Calculated properties

| Crystal | Symmetry | Theory | Calculated energy band gap [eV] |
|---|---|---|---|
| orthorhombic Mg$_3$Ni$_2$Sn$_3$ | Cmcm | r²SCAN | 0.00 |